DFT results

Compound	Symmetry	Functional	Theoretical absorption edge offset above Eg [eV]	Threshold energy for direct absorption of 10 per micrometer [eV]	Coefficient of direct absorption for 589 nm light [per μm]	Ideal PCE at 0.5 μm absorber thickness (direct transitions only) [%]
CaY2S4	Pnma, No. 62	r2SCAN shifted to the HSE06 gap	0.77	3.88	0.00	3.0
BaSnS2	Pmc21	r2SCAN+rVV10 shifted to the HSE06 gap	0.14	1.87	10	27.9
BiScS3	P21/m, No. 11	r2SCAN+rVV10 shifted to the HSE06 gap	0.47	3.06	0.097	13.6
SrTeSe2	Pm, No. 6	r2SCAN+rVV10 shifted to the HSE06 gap	0.08	2.06	11	29.6
InGa2CrSe6	C2/c, No. 15	r2SCAN shifted to the HSE06 gap	0.28	2.03	12	26.3
Na3CeNp2S6	C2/m, No. 12	r2SCAN shifted to the HSE06 gap	0.18	2.58	1.1	18.8
Bi2Te7Cl8	P-1, No. 2	r2SCAN+rVV10 shifted to the HSE06 gap	0.00	2.16	6.5	30.2
Rb3PaTe4	Cmmm, No. 65	r2SCAN+rVV10 shifted to the HSE06 gap	0.40	2.48	4.7	18.2
TeSe2O6	R3	r2SCAN+rVV10 shifted to the HSE06 gap	0.02	2.93	0.00	16.4
Sr3MgSiN4	Pnna, No. 52	r2SCAN shifted to the HSE06 gap	0.69	3.69	0.00	3.1
KNp3O9	Pm, No. 6	r2SCAN shifted to the HSE06 gap	0.78	4.21	0.00	5.8
NaTl2TiBr6	P-1, No. 2	r2SCAN+U+rVV10 shifted to the HSE06 gap	0.33	3.88	0.00	3.0
CeP5	P21/m, No. 11	r2SCAN shifted to the HSE06 gap	0.31	1.86	16	7.9
dimorphite (tetraarsenic trisulfide)	Pnma, No. 62	r2SCAN+rVV10 shifted to the HSE06 gap	0.37	3.41	0.00	3.4
FeTiO3	P1	r2SCAN+U shifted to the HSE06 gap	0.07	2.68	0.00	10.7
BaCu2SnSe3S	P1	r2SCAN+rVV10 shifted to the HSE06 gap	0.04	2.36	4.5	26.1